DFT results

At the r2SCAN level, orthorhombic Cu6Ni6Sc (space group Immm, #71) shows a ρλ along the worst axis of 16.1 ×10⁻¹⁶ Ω m².
According to r2SCAN, hexagonal LaPdZn3 (space group P63/mmc, #194) has a ρλ along the worst axis of 19.2 ×10⁻¹⁶ Ω m².